[r2SCAN] hexagonal Sc3PtRh2Ga3 in P-62m: volume = 17.0 Å³ per atom
[MACE-MPA-0 (machine-learned potential)] triclinic BaLaZnNbO6 in P1, uniaxially strained by -1% along [001]: volume = 13.8 Å³ per atom
[r2SCAN] monoclinic InTa3O9 in P21/m: volume = 12.1 Å³ per atom
[r2SCAN] tetragonal CaPd2Sn2 in P4/nmm: field gradient Vzz (Ca) = 0.56 ×10²¹ V/m², field gradient's asymmetry (Ca) = 0.00, quadrupole coupling size (Ca) = 0.555 MHz, highest NQR line (Ca) = 0.119 MHz